crystal, symmetry, case, method, remark, result
Y2CeLi3Te6, C2/m, -, r²SCAN+rVV10 shifted to the HSE06 gap, -, computed onset above band gap 1.75 eV; onset of direct absorption at 10 per μm 3.90 eV; direct absorption at 589 nm 0.00 per μm; efficiency of an ideal solar cell 0.5 μm thick by direct absorption 3.7 %
Ca3SrGe2, Pmc2_1, self-localized electron, r2SCAN, no self-trapped carrier was found, trapping energy 0.00 eV